formula & symmetry & functional & result \\
\hline
Rb$_{4}$U$_{3}$O$_{8}$(AsO$_{4}$)$_{2}$ & No. 11 & r2SCAN & volume of the unit cell (50 atoms) 869.5 Å³ \\
In$_{4}$B & No. 12 & r2SCAN & cell volume V (60 atoms) 1343 Å³ \\
cubic Laves phase HoRh$_{2}$ & - & B3LYP & unit cell volume 429.8 Å³; number of formula units Z 8 \\
Li & Im-3m & PBEsol & unit-cell volume (2 atoms) 40.15 Å³ \\
Ta3W2Nb & Cmmm & PET-OMat-S (machine-learned potential) & unit cell volume 418.8 Å³; number of atoms in the cell 24 \\
YGa12Al3P16 & I-43m & r2SCANh & volume of the unit cell (Z = 2) 1335 Å³ \\
Ta3MoCo2 & Fmm2 & EAM (force field) & unit-cell volume 365.5 Å³; number of formula units Z 4 \\
alpha-bismuth & - & PBEsol & unit-cell volume (hexagonal axes, 6 atoms) 206.6 Å³ \\
ordered Ba$_{0.5}$Ca$_{0.5}$Zr$_{4}$P$_{6}$O$_{24}$ & No. 2 & r2SCAN+rVV10 & unit-cell volume (70 atoms) 1014 Å³ \\
Ta$_{3}$WMo$_{2}$ & No. 123 & PBEsol & unit-cell volume (Z = 1) 98.20 Å³; volume per atom 16.37 Å³ \\
TaTcIrAl & No. 129 & r2SCAN & unit cell volume 118.9 Å³; number of atoms in the cell 8 \\
rock-salt TiN & Fm-3m & LDA & unit cell volume 73.15 Å³; number of atoms in the cell 8 \\